First-principles data

VNi9Zn2 (P4/mmm); r2SCAN; unit cell volume (12 atoms) 131.3 Å³